DFT results

When B4N3As in P3m1 (-1.2% biaxial strain in the (0001) plane) is calculated with DFT (PBEsol) (remark: doubtful: two programs disagree under PBEsol), the avg. in-plane stress (+ = tension) is -6.456 GPa.
When a Si-for-As substitution paired with a missing As atom in c-BAs is calculated with HSE06 hybrid DFT (remark: Si_As–v_As(-1) can rearrange into a lower defect; Si_As–v_As(-2) can rearrange into a lower defect), the ε(-1/-2) − Ev is 1.67 eV and the Ec − ε(-1/-2) is 0.16 eV.
We ran DFT (PBEsol) on a neutral missing Te atom (8-fold site) in SrTe2 in Pnma, No. 62 (in the strontium-rich limit, using a cell of 24 atoms) and found that its E_form is -0.66 eV.
We ran HSE06 hybrid DFT on SnCr2K2O6 in C2/m, No. 12 and found that its max. abs. magnetic moment per Cr atom (within atomic spheres) is 2.51 Bohr magnetons.
When CoFeCrGe in F-43m, No. 216 is calculated with optB86b-vdW (remark: doubtful), the N(E) within ~0.2 eV of EF is 1.149 states/eV per atom, the Fermi velocity averaged over the Fermi surface is 1.439 10⁵ m/s, the spin polarization near the Fermi level is 5.08 % and the highest spin moment of any atom is 2.344 Bohr magnetons.
When Bi2ZnTi8 in C2/m, No. 12 is calculated with r2SCAN meta-GGA, the ρλ along the worst axis is 68.0 ×10⁻¹⁶ Ω m².
When PaCe4O10 in I4/mmm, No. 139 is calculated with r2SCAN meta-GGA, the interband part of Im ε(ω) at a photon energy of 0.5 eV is 1.8, the interband part of Im ε(ω) at a photon energy of 0.75 eV is 1.0, the interband part of Im ε(ω) at a photon energy of 1 eV is 0.56, the interband part of Im ε(ω) at a photon energy of 1.25 eV is 0.21, the interband part of Im ε(ω) at a photon energy of 1.5 eV is 0.14 and the interband part of Im ε(ω) at a photon energy of 2 eV is 0.01.
We ran r2SCAN meta-GGA on a neutral H interstitial in CaNi8 in I4/mmm (27-atom cell, from the pure elements) and found that its E_form is -0.14 eV.